Simulation summary

formula & symmetry & method & remark & result \\
\hline
Co$_3$Fe & Pm$\bar{3}$m & DFT (r2SCAN) & - & net moment m per formula unit 8.13 μ_B \\
CuFeF$_5$ & P$\bar{1}$ & r²SCAN+U & - & total spin moment per formula unit 0.00 μB \\
VCrIr6 & Fm-3m & DFT-PBEsol & - & magnetic moment 1.38 μB per formula unit \\
LiMgPt$_2$Ru$_3$IrO$_{16}$ & Imm2 & DFT (r2SCAN) & - & magnetic moment 0.00 μB per formula unit \\
SrTi$_2$Al$_{20}$ & Fd$\bar{3}$m & DFT (r2SCAN) & - & total magnetic moment 0.00 μB/formula unit \\
LaOs$_2$B$_2$ & P6$_2$22 & r²SCAN+rVV10 & - & total spin moment 0.00 μB/formula unit \\
Mn$_4$SeS$_3$ & P$\bar{4}$3m & DFT (r2SCAN) & - & net magnetic moment 0.00 μB/formula unit \\
Hf$_2$TiVO$_8$ & P2 & DFT (r2SCAN) & another spin order may be lower & total magnetic moment 1.00 μB per formula unit \\
WPo3O9 & P-3 & r²SCAN+rVV10 & - & total spin moment 0.00 μB/formula unit \\
WIr$_2$ & C2/m & DFT (r2SCAN) & - & magnetic moment 0.00 μB/formula unit \\
Tl$_3$NbS$_4$ & I$\bar{4}$3m & r²SCAN+rVV10 & - & magnetic moment per formula unit 0.00 μB \\
CsScBr$_3$ & P6$_3$/mmc & DFT (r2SCAN) & - & magnetic moment 0.00 μB/formula unit \\